monoclinic C<sub>5</sub>H<sub>9</sub>Br<sub>4</sub>FeN<sub>2</sub> [P2<sub>1</sub>, #4]
functional: r²SCAN+rVV10
average Bader charge of N: -1.34 e
average Bader charge of H: 0.11 e
average Bader charge of Fe: 1.34 e
average Bader charge of C: 0.51 e
average Bader charge of Br: -0.54 e

alpha-BaZr(PO4)2 [C2/m], (100) surface, ending in O over O and P, from the bulk band edges
functional: hybrid DFT (HSE06)
surface ionisation energy: 10.5 eV

monoclinic Cu2 O5 Y2 [C2/m, #12]
functional: DFT (r2SCAN)
C<sub>46</sub>: 24.8 GPa

monoclinic Cr5 Ra1 Se8 [C2/m, #12]
functional: hybrid DFT (HSE06)
calculated band gap in one spin channel: 1.72 eV

ZnS<sub>1−x</sub>Te<sub>x</sub> (x = 0.6875)–Zn<sub>0.375</sub>Cd<sub>0.625</sub>S<sub>0.3125</sub>Se<sub>0.6875</sub> heterointerface, strained to InP (110)
functional: HSE06 + SOC
conduction-band edge of Zn<sub>0.375</sub>Cd<sub>0.625</sub>S<sub>0.3125</sub>Se<sub>0.6875</sub> above that of ZnS<sub>0.3125</sub>Te<sub>0.6875</sub>: -0.709 eV
valence-band edge of ZnS<sub>0.3125</sub>Te<sub>0.6875</sub> above that of Zn<sub>0.375</sub>Cd<sub>0.625</sub>S<sub>0.3125</sub>Se<sub>0.6875</sub>: 0.767 eV
calculated energy gap of ZnS<sub>0.3125</sub>Te<sub>0.6875</sub>: 1.724 eV
calculated energy gap of Zn<sub>0.375</sub>Cd<sub>0.625</sub>S<sub>0.3125</sub>Se<sub>0.6875</sub>: 1.782 eV

LaNi6Si4 [P-6m2]
functional: DFT (r2SCAN)
real relative permittivity (n² − k²) at 633 nm: 0.58
imaginary relative permittivity (2nk) at 633 nm: 19

tetragonal Hf1 Mo1 Zn1 Zr1 [P4mm, #99]
functional: SevenNet-0 (machine-learned potential)
lowest zone-centre optic mode frequency (negative when imaginary): 93.56 1/cm

LuScS2Br2 [Pmm2]
functional: r²SCAN+rVV10
average volume of lutetium atoms by Bader partitioning: 13.6 Å^3
average volume of scandium atoms by Bader partitioning: 10.3 Å^3
average volume of sulfur atoms by Bader partitioning: 29.6 Å^3
average volume of bromine atoms by Bader partitioning: 37.8 Å^3